Calculated properties

compound & symmetry & functional & result \\
\hline
SrCuZnF7 & Imma, No. 74 & r2SCAN & atomic volume 13.8 A^3/atom \\
Ba2LaZn2TaO8 & P4/mmm, No. 123 & r2SCAN & valence-band separation Ev1 − Ev2 0.06 eV \\